Simulation summary

Within DFT-HSE06, SnSTe [No. 24] (uniaxial strain ε = -1% along [100]) is found to have a cell parameter a of 6.042 Å, a unit-cell parameter b of 6.696 Å, a length of lattice vector c of 10.59 Å, a density of 4.315 g cm⁻³, an average nearest-neighbor distance ⟨dNN⟩ of 2.531 Å and a min. Te–1NN distance of 2.742 Å.

La4PtIn12 [Im-3m] was studied in DFT-r2SCAN, where its mean net atomic charge of La from Bader analysis equals 1.28 e, its mean net atomic charge of Pt from Bader analysis equals -1.22 e and its mean net atomic charge of In from Bader analysis equals -0.33 e.

Within r²SCAN+rVV10, SrCaAg2Br6 [No. 146] is found to have an average electron effective mass of 0.36 m_e.

Bi(HSeO3)(SeO3) [No. 36] was studied in r²SCAN+rVV10, where its energy above the hull (EAH) equals 49 meV per atom, its cohesive energy of the solid equals 3.74 eV per atom, its density equals 4.69 g cm⁻³ and its formation energy per atom including spin-orbit coupling equals -0.950 eV per atom.

Within r²SCAN+rVV10, a Cs2Mg3Te4(001) slab [No. 72] (remark: may be polar) is found to have a surface energy of 0.79 J/m^2.

BiNbO4 [No. 88] was studied in r²SCAN shifted to the HSE06 gap+SOC, where its zero-frequency electronic refractive index equals 2.40, its high-frequency relative permittivity equals 5.77, its real refractive index (589 nm) equals 2.51, its birefringence Δn at long wavelengths equals 0.113, its 589 nm birefringence equals 0.141 and its Abbe number Vd equals 18.

Within Boltzmann transport with scattering in proportion to the density of states (r²SCAN's bands fitted to HSE06's, with spin-orbit coupling), AgCuB2Se4 [I-4] (temperature: 900, bands: hse06, doping: 19) is found to have a Seebeck coefficient α at 900 K for 10¹⁹ cm⁻³ electron doping with relaxation time τ ∝ 1/DOS of -305 μV K⁻¹ and a Seebeck coefficient α at nh = 10¹⁹ cm⁻³ and T = 900 K with relaxation time τ ∝ 1/DOS of 429 μV K⁻¹.

Within DFT-r2SCAN, LuNiAl2 [Cmcm] is found to have a G of 70.4 GPa, an elastic modulus of 173 GPa, a Poisson's ratio of 0.23, a density of 7.13 g cm⁻³, a hydrostatic bulk modulus of 105 GPa and an A^U of 0.53.

Within r²SCAN+U, weberite Na2CuGaF7 is found to have a Cu 3d orbital occupancy per atom of 9.1, a centre of gravity of the occupied Cu 3d states with respect to the top of the valence band of -2.96 eV, a Ga 4s orbital occupancy per atom of 0.4, a centre of gravity of the occupied Ga 4s states with respect to the top of the valence band of -6.56 eV, a Ga 4p orbital occupancy per atom of 0.5 and a centre of gravity of the occupied Ga 4p states with respect to the top of the valence band of -4.47 eV.

SrSc2HfO6 [No. 164] was studied in DFT-r2SCAN, where its volume equals 13.6 Å3/atom.

CuMn5O12 [No. 12] was studied in DFT-HSE06, where its calculated energy band gap equals 1.38 eV.

Within DFT-r2SCAN, La2Pd3PtAl2 [No. 156] is found to have an intraband plasma frequency of 4.51 eV, a Fermi-surface rms average of vF of 5.73 ×10⁵ m/s, a λ × ρ0 of 14.7 ×10⁻¹⁶ Ω m², a smallest principal plasma frequency of 3.53 eV, a maximum Drude plasma frequency of 4.93 eV and a resistivity–mean free path product along the best axis of 12.9 ×10⁻¹⁶ Ω m².

Pm on Na's site in NaZnP [P4/nmm] was studied in r²SCAN with HSE06 band edges (remark: further charges may be stable), where its N_unpaired (excluding 4f, q = +2) equals 0.00, its N_unpaired (excluding 4f, q = +1) equals 1 and its N_unpaired (excluding 4f, q = 0) equals 2.

SrCaCu2As2 [No. 164] was studied in DFT-r2SCAN, where its K/μ equals 1.40, its vl equals 4.97 km/s, its transverse sound velocity equals 3.01 km/s, its average speed of sound equals 3.33 km/s, its ΘD equals 359 K and its lower limit of lattice thermal conductivity equals 0.80 W/m-K.

Within DFT-r2SCAN, tellurium dissolved at low concentration in Mn11Pd21 [No. 123] (remark: it replaces Pd; with a chemical potential of -0.24 eV for the replaced atom) is found to have a solution energy referenced to the solute's elemental chemical potential of -1.00 eV.

Holes in Ga3AsSe3 [No. 8] was studied in r²SCAN+SOC (remark: The undoped crystal's own electrons and holes change the coefficient by 10 μV/K or more up to 10¹⁸ per cm³ at 900 K, and the second set's often at heavier doping and lower temperature too. Those values hang on the gap, and on giving electrons and holes the same relaxation time. r2SCAN usually makes a gap too narrow. HSE06 gives these bands a gap of 1.31 eV), where its thermopower at 300 K for a doping level of 1e+18 cm⁻³ equals 593 μV K⁻¹, its thermopower at 300 K for a doping level of 1e+19 cm⁻³ equals 395 μV K⁻¹, its thermopower at 300 K for a doping level of 1e+20 cm⁻³ equals 200 μV K⁻¹ and its thermopower at 300 K for a doping level of 1e+21 cm⁻³ equals 35 μV K⁻¹.

Within LAK, an Al2NP(11-20) slab [No. 160] (t_film = 5.2 Å) (remark: doubtful: it includes the strain energy of another functional's geometry) is found to have a surface energy of 0.83 J/m^2.

Within DFT-r2SCAN, Sc4BiP3 [No. 194] is found to have an interband ε2 at 3 eV of 13 and an interband ε2 at 5 eV of 8.5.

Within HSE06+SOC, holes in Ta2PdSe2S4 [No. 12] is found to have a thermopower at 300 K for a doping level of 1e+18 cm⁻³ of -21 μV K⁻¹, a thermopower at 300 K for a doping level of 1e+19 cm⁻³ of -20 μV K⁻¹ and a thermopower at 300 K for a doping level of 1e+20 cm⁻³ of -9 μV K⁻¹.

Within DFT-r2SCAN, YPS4 [No. 142] (calculated at 600 K) is found to have an a-axis lattice thermal conductivity of a single 100 nm grain of 0.77 W/m-K, an intragrain lattice thermal conductivity along b for a grain size of 100 nm of 0.77 W/m-K and a single-grain lattice thermal conductivity κl (c axis, 100 nm grain) of 0.88 W/m-K.

LiHoS2 [R-3m] was studied in DFT-r2SCAN, where its bulk modulus equals 53 GPa.

K2ZnBr4 [No. 4] was studied in r²SCAN+rVV10 and r²SCAN (remark: signs depend on the cell's orientation), where its piezoelectric matrix element e14 (stress-charge form) equals 0.01 C/m², its piezoelectric matrix element e16 (stress-charge form) equals 0.01 C/m², its piezoelectric matrix element e21 (stress-charge form) equals -0.02 C/m², its piezoelectric matrix element e22 (stress-charge form) equals -0.41 C/m², its piezoelectric matrix element e23 (stress-charge form) equals 0.16 C/m² and its piezoelectric matrix element e25 (stress-charge form) equals -0.01 C/m².

CrO3 [No. 14] was studied in r²SCAN+rVV10 (remark: without LO-TO splitting), where its highest Γ-point phonon frequency equals 1099 cm⁻¹.

Within DFT-HSE06, perovskite KCoF3 is found to have a max. abs. magnetic moment per Co atom (within atomic spheres) of 2.64 μ_B. Measurements on it find an ordered moment of 3.3 μB (perovskite, for Co).